According to r2SCAN+rVV10, AgScTe2 (R-3m) has an Ag 4d electron count per atom (filled states) of 9.9, a silver 4d band centre (filled states only, valence band top at zero) of -4.15 eV, a Sc 3d electron count per atom (filled states) of 1.7, a scandium 3d band centre (filled states only, valence band top at zero) of -2.65 eV, a Te 5s electron count per atom (filled states) of 1.8 and a tellurium 5s band centre (filled states only, valence band top at zero) of -11.33 eV.
According to r2SCAN+rVV10, Rb₄Pt₂AsP (No. 38) has a Rb 4p electron count per atom (filled states) of 6.0, a barycentre of the filled part of the Rb 4p band referenced to the Fermi energy of -12.41 eV, a Pt 5d electron count per atom (filled states) of 9.1, a barycentre of the filled part of the Pt 5d band referenced to the Fermi energy of -2.65 eV, an As 4s electron count per atom (filled states) of 1.7 and a barycentre of the filled part of the As 4s band referenced to the Fermi energy of -10.28 eV.
At the r2SCAN level, Ag3Zn6Al (P21/m) shows an Ag 4d electron count per atom (filled states) of 9.8, a barycentre of the filled part of the Ag 4d band referenced to the Fermi energy of -5.58 eV, a Zn 3d electron count per atom (filled states) of 10, a barycentre of the filled part of the Zn 3d band referenced to the Fermi energy of -7.91 eV, an Al 3p electron count per atom (filled states) of 3.1 and a barycentre of the filled part of the Al 3p band referenced to the Fermi energy of -4.37 eV.
At the r2SCAN level, Ba₃MgGeN₄ (No. 52) shows a Ba 5p electron count per atom (filled states) of 5.9, a barium 5p band centre (filled states only, valence band top at zero) of -12.48 eV, a Ge 4s electron count per atom (filled states) of 1.0, a germanium 4s band centre (filled states only, valence band top at zero) of -10.06 eV, a Ge 4p electron count per atom (filled states) of 1.4 and a germanium 4p band centre (filled states only, valence band top at zero) of -3.41 eV.
At the r2SCAN level, BaCo₂Sn₈ (No. 66) shows a Ba 5p electron count per atom (filled states) of 6.0, a barycentre of the filled part of the Ba 5p band referenced to the Fermi energy of -14.15 eV, a Co 3d electron count per atom (filled states) of 8.1, a barycentre of the filled part of the Co 3d band referenced to the Fermi energy of -1.64 eV, a Sn 5s electron count per atom (filled states) of 1.5 and a barycentre of the filled part of the Sn 5s band referenced to the Fermi energy of -7.12 eV.
At the r2SCAN+rVV10 level, GeTe₃ (No. 25) shows a Te 5p electron count per atom (filled states) of 4.0 and a barycentre of the filled part of the Te 5p band referenced to the Fermi energy of -3.42 eV.
At the r2SCAN level, K2CN4O5 (P21/c) shows a K 3p electron count per atom (filled states) of 6.0, a potassium 3p band centre (filled states only, valence band top at zero) of -11.22 eV, a C 2p electron count per atom (filled states) of 1.7, a carbon 2p band centre (filled states only, valence band top at zero) of -6.14 eV, a N 2p electron count per atom (filled states) of 2.6 and a nitrogen 2p band centre (filled states only, valence band top at zero) of -4.36 eV.
At the r2SCAN level, CePdSb (P63/mmc) shows a Ce 5d electron count per atom (filled states) of 1.9, a cerium 5d band centre (filled states only, valence band top at zero) of -2.88 eV, a Ce 4f electron count per atom (filled states) of 1.2, a cerium 4f band centre (filled states only, valence band top at zero) of -0.69 eV, a Pd 4d electron count per atom (filled states) of 9.4 and a palladium 4d band centre (filled states only, valence band top at zero) of -3.42 eV.
According to r2SCAN, CaYAu₅Ga₂ (No. 123) has an Y 4d electron count per atom (filled states) of 1.9, a barycentre of the filled part of the Y 4d band referenced to the Fermi energy of -2.71 eV, an Au 5d electron count per atom (filled states) of 9.7, a barycentre of the filled part of the Au 5d band referenced to the Fermi energy of -4.93 eV, a Ga 4s electron count per atom (filled states) of 1.2 and a barycentre of the filled part of the Ga 4s band referenced to the Fermi energy of -7.67 eV.
According to r2SCAN, CaFe₄As₃ (No. 62) has a Fe 3d electron count per atom (filled states) of 6.7, a barycentre of the filled part of the Fe 3d band referenced to the Fermi energy of -3.03 eV, an As 4s electron count per atom (filled states) of 1.7, a barycentre of the filled part of the As 4s band referenced to the Fermi energy of -11.79 eV, an As 4p electron count per atom (filled states) of 4.2 and a barycentre of the filled part of the As 4p band referenced to the Fermi energy of -3.88 eV.
At the r2SCAN+rVV10 level, Hg₂NbF₆ (No. 162) shows a Hg 5d electron count per atom (filled states) of 10, a barycentre of the filled part of the Hg 5d band referenced to the Fermi energy of -5.87 eV, a Nb 4d electron count per atom (filled states) of 2.2, a barycentre of the filled part of the Nb 4d band referenced to the Fermi energy of -5.97 eV, a F 2p electron count per atom (filled states) of 5.5 and a barycentre of the filled part of the F 2p band referenced to the Fermi energy of -4.44 eV.
At the r2SCAN level, VRuRhIr (No. 47) shows a V 3d electron count per atom (filled states) of 3.8, a barycentre of the filled part of the V 3d band referenced to the Fermi energy of -2.31 eV, a Ru 4d electron count per atom (filled states) of 7.2, a barycentre of the filled part of the Ru 4d band referenced to the Fermi energy of -2.87 eV, a Rh 4d electron count per atom (filled states) of 8.2 and a barycentre of the filled part of the Rh 4d band referenced to the Fermi energy of -3.27 eV.
At the r2SCAN level, La₃Cu₄ (No. 63) shows a La 5d electron count per atom (filled states) of 2.4, a barycentre of the filled part of the La 5d band referenced to the Fermi energy of -1.82 eV, a La 4f electron count per atom (filled states) of 0.2, a barycentre of the filled part of the La 4f band referenced to the Fermi energy of -1.61 eV, a Cu 3d electron count per atom (filled states) of 9.7 and a barycentre of the filled part of the Cu 3d band referenced to the Fermi energy of -3.21 eV.
At the r2SCAN level, Zn₂InGa₂ (No. 139) shows a Zn 3d electron count per atom (filled states) of 9.9, a barycentre of the filled part of the Zn 3d band referenced to the Fermi energy of -7.79 eV, an In 5s electron count per atom (filled states) of 1.6, a barycentre of the filled part of the In 5s band referenced to the Fermi energy of -4.48 eV, an In 5p electron count per atom (filled states) of 2.0 and a barycentre of the filled part of the In 5p band referenced to the Fermi energy of -3.56 eV.
At the r2SCAN level, Ti₄FeCu (No. 123) shows a Ti 3d electron count per atom (filled states) of 3.0, a barycentre of the filled part of the Ti 3d band referenced to the Fermi energy of -1.36 eV, a Fe 3d electron count per atom (filled states) of 7.0, a barycentre of the filled part of the Fe 3d band referenced to the Fermi energy of -1.80 eV, a Cu 3d electron count per atom (filled states) of 9.7 and a barycentre of the filled part of the Cu 3d band referenced to the Fermi energy of -3.44 eV.
At the r2SCAN+rVV10 level, Cs₃Li₂ScBr₈ (No. 164) shows a Cs 5p electron count per atom (filled states) of 6.0, a cesium 5p band centre (filled states only, valence band top at zero) of -7.15 eV, a Sc 3d electron count per atom (filled states) of 1.6, a Br 4p electron count per atom (filled states) of 5.6 and a bromine 4p band centre (filled states only, valence band top at zero) of -1.85 eV.
According to r2SCAN, SrIr2Sn2 (I4/mmm) has an Ir 5d electron count per atom (filled states) of 8.2, a barycentre of the filled part of the Ir 5d band referenced to the Fermi energy of -2.68 eV, a Sn 5s electron count per atom (filled states) of 1.5, a barycentre of the filled part of the Sn 5s band referenced to the Fermi energy of -8.15 eV, a Sn 5p electron count per atom (filled states) of 3.0 and a barycentre of the filled part of the Sn 5p band referenced to the Fermi energy of -3.53 eV.
At the r2SCAN level, CsNa₂NpO₅ (No. 71) shows a Cs 5p electron count per atom (filled states) of 5.9, a cesium 5p band centre (filled states only, valence band top at zero) of -7.05 eV, a Np 6d electron count per atom (filled states) of 1.8, a neptunium 6d band centre (filled states only, valence band top at zero) of -3.34 eV, a Np 5f electron count per atom (filled states) of 3.6 and a neptunium 5f band centre (filled states only, valence band top at zero) of -2.15 eV.
At the r2SCAN level, AcRhPO (No. 129) shows an Ac 6d electron count per atom (filled states) of 1.3, a barycentre of the filled part of the Ac 6d band referenced to the Fermi energy of -4.20 eV, an Ac 5f electron count per atom (filled states) of 0.4, a barycentre of the filled part of the Ac 5f band referenced to the Fermi energy of -3.73 eV, a Rh 4d electron count per atom (filled states) of 8.3 and a barycentre of the filled part of the Rh 4d band referenced to the Fermi energy of -3.67 eV.
According to r2SCAN, Sc2RuGe (P4/mmm) has a Sc 3d electron count per atom (filled states) of 1.9, a barycentre of the filled part of the Sc 3d band referenced to the Fermi energy of -2.30 eV, a Ru 4d electron count per atom (filled states) of 7.5, a barycentre of the filled part of the Ru 4d band referenced to the Fermi energy of -2.19 eV, a Ge 4s electron count per atom (filled states) of 1.4 and a barycentre of the filled part of the Ge 4s band referenced to the Fermi energy of -9.20 eV.
According to r2SCAN+U, γ-nickel orthosilicate has a Ni 3d electron count per atom (filled states) of 8.2, a nickel 3d band centre (filled states only, valence band top at zero) of -2.77 eV, a Si 3p electron count per atom (filled states) of 0.9, a silicon 3p band centre (filled states only, valence band top at zero) of -5.17 eV, an O 2p electron count per atom (filled states) of 5.2 and an oxygen 2p band centre (filled states only, valence band top at zero) of -3.61 eV.
At the r2SCAN level, BaSrNi4Sn2 (P-6m2) shows a Ba 5p electron count per atom (filled states) of 6.0, a barycentre of the filled part of the Ba 5p band referenced to the Fermi energy of -13.95 eV, a Ni 3d electron count per atom (filled states) of 9.0, a barycentre of the filled part of the Ni 3d band referenced to the Fermi energy of -1.61 eV, a Sn 5s electron count per atom (filled states) of 1.5 and a barycentre of the filled part of the Sn 5s band referenced to the Fermi energy of -8.14 eV.
According to r2SCAN+rVV10, Cs₃KPo₂O₆ (No. 164) has a Cs 5p electron count per atom (filled states) of 5.9, a cesium 5p band centre (filled states only, valence band top at zero) of -6.54 eV, a K 3p electron count per atom (filled states) of 6.0, a potassium 3p band centre (filled states only, valence band top at zero) of -11.11 eV, a Po 6p electron count per atom (filled states) of 2.1 and a polonium 6p band centre (filled states only, valence band top at zero) of -2.97 eV.
According to r2SCAN, Rb₄BeO₃ (No. 2) has a Rb 4p electron count per atom (filled states) of 5.9, a rubidium 4p band centre (filled states only, valence band top at zero) of -10.92 eV, an O 2p electron count per atom (filled states) of 5.3 and an oxygen 2p band centre (filled states only, valence band top at zero) of -1.12 eV.